Simulation summary

According to DFT-r2SCAN, Cs₂Ca₂AsBi [P4mm] has a lowest optical-branch frequency at the BZ center (negative for an imaginary mode) of 35.85 1/cm, a mean κ_lat (T = 300 K) of 1.107 W/(m K), a lattice thermal conductivity perpendicular to the c axis at 300 K of 1.417 W/(m K), a c-axis lattice thermal conductivity at 300 K of 0.486 W/(m K) and a lattice thermal conductivity (κ_xx + κ_yy + κ_zz)/3 at 300 K with one isotope per element of 1.118 W/(m K).
According to DFT-r2SCAN, Ti₄CoSe₈ [C2/m] has a worst-axis resistivity scaling figure of merit ρ_0 × λ of 99.2 ×10⁻¹⁶ Ω m² and a current spin polarization of -31 %.
At the DFT-r2SCAN level, Rh₅RuTi₆ [Immm] shows an E_form of -0.8 eV per atom.
At the DFT-r2SCAN level, Au₂PtPd₆ [C2/m] shows a PDOS(E_F) of palladium 4d orbitals per eV per atom of Pd of 1.21, a PDOS(E_F) of platinum 5d orbitals per eV per atom of Pt of 1.55 and a PDOS(E_F) of gold 5d orbitals per eV per atom of Au of 0.26.
At the DFT-r2SCAN level, Al₄RaS₇ [Pmn2₁] shows a Ra-projected ⟨ω_ph⟩ of 43 1/cm, an Al-projected ⟨ω_ph⟩ of 334 1/cm and a S-projected ⟨ω_ph⟩ of 249 1/cm.
At the r²SCAN+U level, TiCrYO₆ [Cc] shows an electric field gradient V_zz at Ti of 3.69 ×10²¹ V/m², an EFG asymmetry (Ti) of 0.86, an absolute value of the nuclear quadrupole coupling constant of titanium of 22.0 MHz and a max. NQR freq. (Ti) of 4.35 MHz.
According to DFT-r2SCAN, Ta₂ZrN [P4/nmm] has a computed electronic band gap of 0.0 eV.
According to r²SCAN with spin–orbit coupling, ordered HgSe₀.₅S₀.₅ [I4̄2d] (remark: The undoped crystal's own electrons and holes change the coefficient by 10 μV/K or more up to 10¹⁹ per cm³ at 300 K, up to 10²⁰ at 600 K and up to 10²⁰ at 900 K, and the second set's often at heavier doping and lower temperature too. Those values, of which some even have their sign reversed, hang on the gap, and on giving electrons and holes the same relaxation time. r2SCAN can close a real gap. HSE06 gives these bands a gap of 0.01 eV) has a carrier concentration n = p in the undoped material at 300 K of 2.7e+18 per cm³, a carrier concentration n = p in the undoped material at 600 K of 8.7e+18 per cm³ and a carrier concentration n = p in the undoped material at 900 K of 1.9e+19 per cm³.
According to DFT-r2SCAN, Ag₅Pd₆Sb [Immm] has a CIELAB lightness of 82, an a* of 0.00, a color parameter b* of 7 and a CIELAB chroma C* of 7.
At the DFT-r2SCAN level, Pt₉TiSc₂ [P4/mmm] shows an ε_2^inter(0.5 eV) of 19, an ε_2^inter(0.75 eV) of 22, an ε_2^inter(1 eV) of 24, an ε_2^inter(1.25 eV) of 30, an ε_2^inter(1.5 eV) of 34 and an ε_2^inter(2 eV) of 34.
According to r²SCAN+rVV10, C₁₄H₁₄N₁₂O₆Zn [P1̄] has a hole effective mass m_h* at 7° to the [101] axis of 4.6 mₑ, a hole effective mass m_h* at 9° to the [11̄1̄] axis of 11 mₑ and a hole effective mass m_h* at 14° to the [110] axis of 38 mₑ.
According to DFT-r2SCAN, zirconium orthogermanate (ZrGeO₄) [I4₁/amd] (600 K) has a phononic part of the thermal conductivity of 6.9 W/(m K), a lattice thermal conductivity κ_l in the absence of isotopic disorder of 6.9 W/(m K), a lattice thermal conductivity of a polycrystal with 100 nm grains of 5.6 W/(m K), a phonon thermal diffusivity D_ph of 2.1 mm²/s, a C_V per unit volume of 3.19 MJ/(m³ K) and a specific-heat-weighted anharmonic phonon linewidth in percent of frequency of 3.0.
At the DFT-r2SCAN level, CuYSe₂ [P3m1] (remark: signs depend on the cell's orientation) shows an ionic contribution to the clamped EO tensor element r33 of -0.32 pm/V, an ionic contribution to the clamped EO tensor element r22 of -1.29 pm/V, an ionic contribution to the clamped EO tensor element r51 of 1.26 pm/V and an ionic contribution to the clamped EO tensor element r13 of 0.68 pm/V.
According to DFT-r2SCAN, ordered Mn₂Ga₀.₅Al₀.₅C [P6̄m2] has a DOS at E_F of 0.36 per eV per atom.
At the DFT-r2SCAN level, Sn₂AgPdBa [P4/nmm] shows an absolute value of the nuclear quadrupole coupling constant of palladium of 16.1 MHz, a max. NQR freq. (Pd) of 4.83 MHz, an electric field gradient V_zz at Ag of 0.27 ×10²¹ V/m² and an EFG asymmetry (Ag) of 0.00.
At the r²SCAN+rVV10 level, ZnBaOTe [P6₃mc] (300 K) shows a lattice thermal conductivity κ_L in the a direction of 6.0 W/(m K), a lattice thermal conductivity along the b axis of 6.0 W/(m K) and a LTC along the c-axis of 2.7 W/(m K).
According to DFT-r2SCAN, Al₂GaLa₂ [C2/m] has a number of electrons in occupied 5d states per La atom of 2.1, an E_F-referenced center of mass of the occupied La 5d partial DOS of -1.45 eV, a number of electrons in occupied 4f states per La atom of 0.1, an E_F-referenced center of mass of the occupied La 4f partial DOS of -1.17 eV, a number of electrons in occupied 4s states per Ga atom of 1.0 and an E_F-referenced center of mass of the occupied Ga 4s partial DOS of -6.60 eV.
At the DFT-r2SCAN level, CuK₂F₅ [P4/mmm] shows an energy separation to the next valence band of the same spin of 0.65 eV.
At the DFT-r2SCAN level, Pd12Ga3Sb [P4/mmm] shows an unscreened free-electron (Drude) plasma energy of 3.33 eV, a minimum unscreened ħω_p over polarizations of 2.80 eV, a negative of the ratio of the real to the imaginary part of the permittivity at 633 nm of 0.19, a solar absorptance at zero transmittance of 37 %, a VLT (10 nm film) of 15 % and a hyperbolic bandwidth of 0.00 eV.
According to DFT-PBEsol, Sc₂YP₃ [I4/mmm] has a lowest optical-branch frequency at the BZ center (negative for an imaginary mode) of 110.0 1/cm.
At the DFT-r2SCAN level, a random substitutional alloy of Zn₀.₆₂₉Sn₀.₃₇₁Se [F4̄3m] (remark: The cell didn't keep the structure that is given, since its atoms moved up to 2.2 Å from their sites, so its values are those of a distorted form) shows an average Zn–Se bond length of 2.48 Å and an average Sn–Se bond length of 2.96 Å.
According to r²SCAN with HSE06 band edges, Co at the Mg position in Mg₃SrSiN₄ [I4₁/a] (Wyck. 16f, x/a = 0.02, y/b = 0.41, z/c = 0.56) has a number of singly occupied orbitals in the +1 charge state of 4, a number of singly occupied orbitals in the 0 charge state of 3, a number of singly occupied orbitals in the -1 charge state of 2 and a number of singly occupied orbitals in the -2 charge state of 1.
At the DFT-r2SCAN level, InFeNb₂ [P4/mmm] shows an ε_2^inter(0.5 eV) of 61, an ε_2^inter(0.75 eV) of 48, an ε_2^inter(1 eV) of 42, an ε_2^inter(1.25 eV) of 35, an ε_2^inter(1.5 eV) of 31 and an ε_2^inter(2 eV) of 27.
At the r²SCAN+rVV10 shifted to the HSE06 gap level, Ga5I4Br [I4] shows a n_o(589 nm) of 3.28 and a refractive index along the c axis at 589 nm of 3.27.